r2SCAN meta-GGA run on Ag5TeS6 (space group C2/m) finished: energy above hull (E_hull) = 60 meV atom⁻¹, cohesive energy of the solid = 2.90 eV per atom, electronic DOS g(EF) = 0.57 per eV per atom, bare Sommerfeld coefficient = 16.2 mJ/(mol K²), theoretical density = 6.14 g/cm3, DFT+SOC formation energy = -0.033 eV per atom
r2SCAN meta-GGA run on PtAl with Ga on 5 of 12 Al sites finished: relative volume of formation = -10.0 %, enthalpy of formation from the elements = -0.929 eV/atom, energy above the convex hull of competing phases = 0.000065 eV/atom
r2SCAN meta-GGA run on Pd2CuSi4 (space group R-3m) finished: energy above hull (E_hull) = 169 meV atom⁻¹, cohesive energy of the solid = 4.53 eV per atom, electronic DOS g(EF) = 0.31 per eV per atom, bare Sommerfeld coefficient = 5.11 mJ/(mol K²), theoretical density = 6.08 g/cm3
PET-OMAD-S (machine-learned potential) run on InGa3Al2P6 (space group Pmm2) finished: softest optical mode frequency at q = 0 (negative if unstable) = 58.23 cm^-1, average linear CTE at 300 K = 3.694 10⁻⁶/K, Grüneisen constant γ at 300 K = 0.501, heat capacity at constant pressure (300 K) = 260.6 J/(mol K), 298.15 K entropy = 320.4 J/(mol K)
r2SCAN meta-GGA run on SrPd2Al3 (space group P6/mmm) finished: energy above hull (E_hull) = 3 meV atom⁻¹, cohesive energy of the solid = 4.21 eV per atom, electronic DOS g(EF) = 0.42 per eV per atom, bare Sommerfeld coefficient = 5.94 mJ/(mol K²), theoretical density = 5.62 g/cm3
r2SCAN meta-GGA run on SrB12H12 (space group P31c) finished: molar heat capacity at constant volume at 50 K = 35 J/(mol K), molar heat capacity at constant volume at 100 K = 62 J/(mol K), molar heat capacity at constant volume at 200 K = 125 J/(mol K), molar heat capacity at constant volume at 298 K = 220 J/(mol K), molar heat capacity at constant volume at 600 K = 408 J/(mol K), molar heat capacity at constant volume at 1000 K = 508 J/(mol K)
r2SCAN meta-GGA run on MgRhPt6 (space group P4/mmm) finished: energy above hull (E_hull) = 32 meV atom⁻¹, cohesive energy of the solid = 5.46 eV per atom, electronic DOS g(EF) = 1.16 per eV per atom, bare Sommerfeld coefficient = 21.76 mJ/(mol K²), theoretical density = 17.83 g/cm3, DFT+SOC formation energy = -0.295 eV per atom
r2SCAN meta-GGA run on MgPd2Sb (space group P4/mmm) finished: energy above hull (E_hull) = 59 meV atom⁻¹, cohesive energy of the solid = 3.68 eV per atom, electronic DOS g(EF) = 0.33 per eV per atom, bare Sommerfeld coefficient = 3.12 mJ/(mol K²), theoretical density = 8.68 g/cm3, DFT+SOC formation energy = -0.556 eV per atom
r2SCAN meta-GGA run on Mg2PdPt3Si4 (space group P-4m2) finished: energy above hull (E_hull) = 100 meV atom⁻¹, cohesive energy of the solid = 4.95 eV per atom, electronic DOS g(EF) = 0.43 per eV per atom, bare Sommerfeld coefficient = 10.2 mJ/(mol K²), theoretical density = 8.74 g/cm3, DFT+SOC formation energy = -0.622 eV per atom
r2SCAN+rVV10, harmonic, at constant volume run on K2TeSe3 (space group P21/c) finished: Cv (r2SCAN, harmonic, T = 298 K) = 144.6 J/(mol K)
r2SCAN meta-GGA run on Ca2Mn2P2N (space group C2/m) finished: energy above hull (E_hull) = 3 meV atom⁻¹, cohesive energy of the solid = 4.24 eV per atom, electronic DOS g(EF) = 0.19 per eV per atom, bare Sommerfeld coefficient = 3.08 mJ/(mol K²), theoretical density = 3.70 g/cm3
r2SCAN meta-GGA run on Mg3Zr2 (space group R-3m) finished: energy above hull (E_hull) = 81 meV atom⁻¹, cohesive energy of the solid = 3.24 eV per atom, electronic DOS g(EF) = 0.53 per eV per atom, bare Sommerfeld coefficient = 6.25 mJ/(mol K²), theoretical density = 3.78 g/cm3
DFT (PBEsol) run on CuCNTe (space group R3m) finished: softest optical mode frequency at q = 0 (negative if unstable) = 114.3 cm^-1, mean high-frequency relative permittivity = 5.466, CTE perpendicular to c at 300 K = 13.91 10⁻⁶/K, Grüneisen constant γ at 300 K = 0.548, heat capacity at constant pressure (300 K) = 82.80 J/(mol K), 298.15 K entropy = 122.48 J/(mol K)
r2SCAN meta-GGA run on La2YIn3 (space group P4/mmm) finished: energy above hull (E_hull) = 18 meV atom⁻¹, cohesive energy of the solid = 3.83 eV per atom, electronic DOS g(EF) = 0.47 per eV per atom, bare Sommerfeld coefficient = 6.60 mJ/(mol K²), theoretical density = 6.69 g/cm3
r2SCAN+rVV10 run on BiSn4Te7 (space group P-3m1) finished: energy above hull (E_hull) = 9 meV atom⁻¹, cohesive energy of the solid = 3.07 eV per atom, electronic DOS g(EF) = 0.37 per eV per atom, bare Sommerfeld coefficient = 10.6 mJ/(mol K²), theoretical density = 6.73 g/cm3, DFT+SOC formation energy = -0.226 eV per atom
r2SCAN meta-GGA run on YPdSn3 (space group I4mm) finished: energy above hull (E_hull) = 199 meV atom⁻¹, cohesive energy of the solid = 4.00 eV per atom, electronic DOS g(EF) = 0.27 per eV per atom, bare Sommerfeld coefficient = 3.15 mJ/(mol K²), theoretical density = 7.27 g/cm3, DFT+SOC formation energy = -0.399 eV per atom
r2SCAN meta-GGA run on paracelsian-type SrGa2Si2O8 finished: molar heat capacity at constant volume at 50 K = 39 J/(mol K), molar heat capacity at constant volume at 100 K = 96 J/(mol K), molar heat capacity at constant volume at 200 K = 172 J/(mol K), molar heat capacity at constant volume at 298 K = 220 J/(mol K), molar heat capacity at constant volume at 600 K = 286 J/(mol K), molar heat capacity at constant volume at 1000 K = 308 J/(mol K)
r2SCAN meta-GGA run on Ti3AuN (space group Cmcm) finished: energy above hull (E_hull) = 39 meV atom⁻¹, cohesive energy of the solid = 5.55 eV per atom, electronic DOS g(EF) = 0.70 per eV per atom, bare Sommerfeld coefficient = 8.25 mJ/(mol K²), theoretical density = 8.35 g/cm3, DFT+SOC formation energy = -1.122 eV per atom
r2SCAN meta-GGA run on Sc3S4 (space group C2/m) finished: molar heat capacity at constant volume at 50 K = 22.4 J/(mol K), molar heat capacity at constant volume at 100 K = 78.4 J/(mol K), molar heat capacity at constant volume at 200 K = 137.9 J/(mol K), molar heat capacity at constant volume at 298 K = 156.1 J/(mol K), molar heat capacity at constant volume at 600 K = 170.1 J/(mol K), molar heat capacity at constant volume at 1000 K = 172.9 J/(mol K)
r2SCAN meta-GGA run on Ti10Sn7 (space group P-31m) finished: energy above hull (E_hull) = 1 meV atom⁻¹, cohesive energy of the solid = 4.49 eV per atom, electronic DOS g(EF) = 0.61 per eV per atom, bare Sommerfeld coefficient = 24.6 mJ/(mol K²), theoretical density = 6.68 g/cm3, DFT+SOC formation energy = -0.392 eV per atom
r2SCAN meta-GGA run on ferroselite (FeSe2) finished: softest optical mode frequency at q = 0 (negative if unstable) = 152.4 cm^-1, average linear CTE at 300 K = 9.072 10⁻⁶/K, Grüneisen constant γ at 300 K = 1.501, heat capacity at constant pressure (300 K) = 68.64 J/(mol K), 298.15 K entropy = 77.58 J/(mol K); vs experiment: heat capacity = 72.9 J/(mol K) (298 K), standard entropy = 86.8 J/(mol K) (298 K)
r2SCAN meta-GGA run on Co2Ru2Ir5 (space group P-1) finished: energy above hull (E_hull) = 79 meV atom⁻¹, cohesive energy of the solid = 6.36 eV per atom, electronic DOS g(EF) = 1.06 per eV per atom, bare Sommerfeld coefficient = 22.50 mJ/(mol K²), theoretical density = 17.66 g/cm3, DFT+SOC formation energy = 0.035 eV per atom
PBEsol+DMFT run on MoPtAl2 (space group P4/mmm) finished: electronic specific heat coefficient = 8.844 mJ/(mol K²)
PBEsol+DMFT run on V4AuSiC2 (space group P-6m2) finished: electronic specific heat coefficient = 14.488 mJ/(mol K²)
r2SCAN meta-GGA run on Y2Mg2In (space group Cmmm) finished: energy above hull (E_hull) = 103 meV atom⁻¹, cohesive energy of the solid = 3.07 eV per atom, electronic DOS g(EF) = 0.62 per eV per atom, bare Sommerfeld coefficient = 7.30 mJ/(mol K²), theoretical density = 4.34 g/cm3
r2SCAN meta-GGA run on SrNi3Ge2 (space group C2/m) finished: energy above hull (E_hull) = 52 meV atom⁻¹, cohesive energy of the solid = 4.33 eV per atom, electronic DOS g(EF) = 0.68 per eV per atom, bare Sommerfeld coefficient = 9.54 mJ/(mol K²), theoretical density = 6.86 g/cm3
r2SCAN+rVV10 run on CaBi (space group P4/mmm) finished: energy above hull (E_hull) = 74 meV atom⁻¹, cohesive energy of the solid = 3.24 eV per atom, electronic DOS g(EF) = 0.32 per eV per atom, bare Sommerfeld coefficient = 1.52 mJ/(mol K²), theoretical density = 6.85 g/cm3, DFT+SOC formation energy = -0.859 eV per atom
PBEsol+DMFT run on SmFe2C2 (space group I4/mmm), (100)-plane biaxial strain: +1.5% finished: electronic specific heat coefficient = 7.225 mJ/(mol K²)
r2SCAN meta-GGA run on Ni4Cu3Ge (space group Pmma) finished: energy above hull (E_hull) = 54 meV atom⁻¹, cohesive energy of the solid = 4.34 eV per atom, electronic DOS g(EF) = 0.47 per eV per atom, bare Sommerfeld coefficient = 8.88 mJ/(mol K²), theoretical density = 9.31 g/cm3
r2SCAN meta-GGA run on Ba2HfTiN4 (space group P4mm) finished: molar heat capacity at constant volume at 50 K = 41.6 J/(mol K), molar heat capacity at constant volume at 100 K = 84.0 J/(mol K), molar heat capacity at constant volume at 200 K = 135.2 J/(mol K), molar heat capacity at constant volume at 298 K = 161.6 J/(mol K), molar heat capacity at constant volume at 600 K = 187.2 J/(mol K), molar heat capacity at constant volume at 1000 K = 195.2 J/(mol K)
r2SCAN meta-GGA run on La2Pd3PtSi4 (space group P-4m2) finished: energy above hull (E_hull) = 45 meV atom⁻¹, cohesive energy of the solid = 5.44 eV per atom, electronic DOS g(EF) = 0.51 per eV per atom, bare Sommerfeld coefficient = 11.9 mJ/(mol K²), theoretical density = 8.20 g/cm3, DFT+SOC formation energy = -0.983 eV per atom
DFT (PBEsol) run on WC-type NbN (space group P-6m2) finished: softest optical mode frequency at q = 0 (negative if unstable) = 526.4 cm^-1, average linear CTE at 300 K = 4.179 10⁻⁶/K, CTE perpendicular to c at 300 K = 4.393 10⁻⁶/K, c-axis coefficient of thermal expansion (CTE) at 300 K = 3.750 10⁻⁶/K, Grüneisen constant γ at 300 K = 1.490, heat capacity at constant pressure (300 K) = 36.64 J/(mol K); vs experiment: NbN (cubic, Fm-3m): linear thermal expansion coefficient = 10.1 10⁻⁶/K (293 to 1273 K), heat capacity = 45 J/(mol K); NbN (fcc, Fm-3m): linear thermal expansion coefficient = 10.1 10⁻⁶/K; NbN (phase not stated): linear thermal expansion coefficient = 10.1 10⁻⁶/K (293 to 543 K)